{"formula": "As2BaCrO8", "sg": "C2/m, No. 12", "xc": "r2SCAN+U", "constant-volume heat capacity (Cv, 50 K) [J/(mol K)]": 42, "constant-volume heat capacity (Cv, 100 K) [J/(mol K)]": 97, "constant-volume heat capacity (Cv, 200 K) [J/(mol K)]": 174, "constant-volume heat capacity (Cv, 298 K) [J/(mol K)]": 217, "constant-volume heat capacity (Cv, 600 K) [J/(mol K)]": 271, "constant-volume heat capacity (Cv, 1000 K) [J/(mol K)]": 288}
{"formula": "Au6Cs4S5", "sg": "P31m, No. 157", "xc": "r2SCAN+rVV10", "constant-volume heat capacity (Cv, 50 K) [J/(mol K)]": 210, "constant-volume heat capacity (Cv, 100 K) [J/(mol K)]": 274, "constant-volume heat capacity (Cv, 200 K) [J/(mol K)]": 333, "constant-volume heat capacity (Cv, 298 K) [J/(mol K)]": 352, "constant-volume heat capacity (Cv, 600 K) [J/(mol K)]": 369, "constant-volume heat capacity (Cv, 1000 K) [J/(mol K)]": 372}
{"formula": "CsLiSO3·2H2O", "sg": "Cm, No. 8", "xc": "DFT (r2SCAN)", "constant-volume heat capacity (Cv, 50 K) [J/(mol K)]": 53, "constant-volume heat capacity (Cv, 100 K) [J/(mol K)]": 92, "constant-volume heat capacity (Cv, 200 K) [J/(mol K)]": 140, "constant-volume heat capacity (Cv, 298 K) [J/(mol K)]": 175, "constant-volume heat capacity (Cv, 600 K) [J/(mol K)]": 228, "constant-volume heat capacity (Cv, 1000 K) [J/(mol K)]": 256}
{"formula": "B-type AlP3O9", "sg": "P21/c", "xc": "DFT (r2SCAN)", "constant-volume heat capacity (Cv, 50 K) [J/(mol K)]": 21, "constant-volume heat capacity (Cv, 100 K) [J/(mol K)]": 62, "constant-volume heat capacity (Cv, 200 K) [J/(mol K)]": 140, "constant-volume heat capacity (Cv, 298 K) [J/(mol K)]": 191, "constant-volume heat capacity (Cv, 600 K) [J/(mol K)]": 269, "constant-volume heat capacity (Cv, 1000 K) [J/(mol K)]": 300}
{"formula": "CaAg2MgF6", "sg": "P21/c", "xc": "DFT (r2SCAN)", "constant-volume heat capacity (Cv, 50 K) [J/(mol K)]": 64, "constant-volume heat capacity (Cv, 100 K) [J/(mol K)]": 127, "constant-volume heat capacity (Cv, 200 K) [J/(mol K)]": 195, "constant-volume heat capacity (Cv, 298 K) [J/(mol K)]": 221, "constant-volume heat capacity (Cv, 600 K) [J/(mol K)]": 242, "constant-volume heat capacity (Cv, 1000 K) [J/(mol K)]": 247}
{"formula": "Ag2MgSiTe4", "sg": "I-42m, No. 121", "xc": "r2SCAN+rVV10", "constant-volume heat capacity (Cv, 50 K) [J/(mol K)]": 91.2, "constant-volume heat capacity (Cv, 100 K) [J/(mol K)]": 142.4, "constant-volume heat capacity (Cv, 200 K) [J/(mol K)]": 178.4, "constant-volume heat capacity (Cv, 298 K) [J/(mol K)]": 189.6, "constant-volume heat capacity (Cv, 600 K) [J/(mol K)]": 196.8, "constant-volume heat capacity (Cv, 1000 K) [J/(mol K)]": 198.4}
{"formula": "Sr7Sn(BO3)6", "sg": "R-3", "xc": "DFT (r2SCAN)", "constant-volume heat capacity (Cv, 50 K) [J/(mol K)]": 112, "constant-volume heat capacity (Cv, 100 K) [J/(mol K)]": 272, "constant-volume heat capacity (Cv, 200 K) [J/(mol K)]": 448, "constant-volume heat capacity (Cv, 298 K) [J/(mol K)]": 544, "constant-volume heat capacity (Cv, 600 K) [J/(mol K)]": 691, "constant-volume heat capacity (Cv, 1000 K) [J/(mol K)]": 752}
{"formula": "phosphorus (P)", "sg": "P-3m1, No. 164", "measured": "P (white, I-43m): heat capacity = 23.4 J/(mol K) (273 K)", "xc": "r2SCAN+rVV10", "constant-volume heat capacity (Cv, 50 K) [J/(mol K)]": 4.0, "constant-volume heat capacity (Cv, 100 K) [J/(mol K)]": 9.6, "constant-volume heat capacity (Cv, 200 K) [J/(mol K)]": 17.3, "constant-volume heat capacity (Cv, 298 K) [J/(mol K)]": 20.8, "constant-volume heat capacity (Cv, 600 K) [J/(mol K)]": 23.8, "constant-volume heat capacity (Cv, 1000 K) [J/(mol K)]": 24.5}
{"formula": "La2ScAlS6", "sg": "P21/c", "xc": "DFT (r2SCAN)", "constant-volume heat capacity (Cv, 50 K) [J/(mol K)]": 53, "constant-volume heat capacity (Cv, 100 K) [J/(mol K)]": 132, "constant-volume heat capacity (Cv, 200 K) [J/(mol K)]": 205, "constant-volume heat capacity (Cv, 298 K) [J/(mol K)]": 227, "constant-volume heat capacity (Cv, 600 K) [J/(mol K)]": 244, "constant-volume heat capacity (Cv, 1000 K) [J/(mol K)]": 247}
{"formula": "SnHPO4", "sg": "P21/c", "xc": "r2SCAN+rVV10", "constant-volume heat capacity (Cv, 50 K) [J/(mol K)]": 25.2, "constant-volume heat capacity (Cv, 100 K) [J/(mol K)]": 52.5, "constant-volume heat capacity (Cv, 200 K) [J/(mol K)]": 84.7, "constant-volume heat capacity (Cv, 298 K) [J/(mol K)]": 106.4, "constant-volume heat capacity (Cv, 600 K) [J/(mol K)]": 142.1, "constant-volume heat capacity (Cv, 1000 K) [J/(mol K)]": 158.2}
{"formula": "CaCuS2TeY", "sg": "Cmcm, No. 63", "xc": "DFT (r2SCAN)", "constant-volume heat capacity (Cv, 50 K) [J/(mol K)]": 46.2, "constant-volume heat capacity (Cv, 100 K) [J/(mol K)]": 96.0, "constant-volume heat capacity (Cv, 200 K) [J/(mol K)]": 131.4, "constant-volume heat capacity (Cv, 298 K) [J/(mol K)]": 141.0, "constant-volume heat capacity (Cv, 600 K) [J/(mol K)]": 147.6, "constant-volume heat capacity (Cv, 1000 K) [J/(mol K)]": 148.8}
{"formula": "Sb4Te3", "sg": "R-3m, No. 166", "xc": "r2SCAN+rVV10", "constant-volume heat capacity (Cv, 50 K) [J/(mol K)]": 102.2, "constant-volume heat capacity (Cv, 100 K) [J/(mol K)]": 149.1, "constant-volume heat capacity (Cv, 200 K) [J/(mol K)]": 167.3, "constant-volume heat capacity (Cv, 298 K) [J/(mol K)]": 171.5, "constant-volume heat capacity (Cv, 600 K) [J/(mol K)]": 173.6, "constant-volume heat capacity (Cv, 1000 K) [J/(mol K)]": 174.3}